{"compound": "Li3CuS8", "space_group": "No. 7", "method": "r2SCAN", "unit cell volume [Å³]": 422.4, "number of formula units Z": 2, "volume per atom [Å³]": 17.60}
{"compound": "Ba3SrZn2P2Sb2", "space_group": "No. 6", "method": "PBEsol", "conventional cell volume (10 atoms) [Å³]": 317.3}
{"compound": "HfOsSi", "space_group": "No. 189", "method": "PET-OMat-S (machine-learned potential)", "unit cell volume [Å³]": 142.2, "number of atoms in the cell": 9}
{"compound": "Mg3Sc2Ru", "space_group": "No. 123", "method": "LDA", "unit cell volume [Å³]": 119.3, "number of formula units Z": 1}
{"compound": "tetragonal CsAgCl2", "method": "MACE-MPA-0 (machine-learned potential)", "unit cell volume (8 atoms) [Å³]": 268.8}
{"compound": "LiBeSb", "space_group": "No. 129", "method": "PET-OMat-S (machine-learned potential)", "unit-cell volume [Å³]": 107.8, "number of formula units Z": 2}
{"compound": "LiNi2AlO4", "space_group": "No. 65", "method": "r2SCAN+U", "cell volume (Z = 2) [Å³]": 139.0}
{"compound": "CrFeCoPb", "space_group": "No. 216", "method": "HSE06", "remark": "doubtful", "unit-cell volume (Z = 4) [Å³]": 282.8, "volume per atom [Å³]": 17.68}
{"compound": "La4Zn", "space_group": "I4/mmm", "method": "r2SCAN+SOC", "unit cell volume [Å³]": 329.8, "number of atoms in the cell": 10, "volume per atom [Å³]": 32.98}
{"compound": "ThB2C2", "space_group": "P4/mbm", "method": "r2SCAN", "conventional cell volume (10 atoms) [Å³]": 111.3, "volume per atom [Å³]": 11.13}
{"compound": "Ba4AgAs", "space_group": "No. 10", "method": "vdW-DF2", "conventional cell volume (Z = 1) [Å³]": 301.7}
{"compound": "Mg5Se4Te", "space_group": "No. 44", "method": "PBEsol", "unit cell volume [Å³]": 549.1, "number of atoms in the cell": 20}
{"compound": "NbMoS2Se2", "space_group": "No. 156", "method": "PBE+D3(BJ)", "cell volume V (6 atoms) [Å³]": 114.7, "volume per atom [Å³]": 19.11}
{"compound": "BaCaIrAgN", "space_group": "Imma", "method": "r2SCAN", "volume of the unit cell (20 atoms) [Å³]": 447.9}
{"compound": "AlCu", "space_group": "No. 166", "method": "CHGNet 0.3.0 (machine-learned potential)", "unit cell volume (hexagonal axes) [Å³]": 167.9, "number of formula units Z": 6}
{"compound": "BiTe3", "space_group": "R3m", "method": "PBEsol", "volume of the unit cell (hexagonal axes, 12 atoms) [Å³]": 377.6, "volume per atom [Å³]": 31.47}